Simulation summary

r2SCAN predicts that Ge1 Ni14 V1 (space group P4/mmm) has a net moment of 0.39 μB per atom.
PBEsol gives K2ZrCl2I4 (space group C2/m) a hole mass (harmonic mean over directions) of 0.962 m_e.
r2SCAN+U predicts that Cu4 F7 Tl1 (space group Immm) has a volume of 13.3 Å³ per atom.
r2SCAN+rVV10 gives sodium diselenide (Na2Se2) (space group P63/mmc) a distance to the next valence band of 0.00 eV.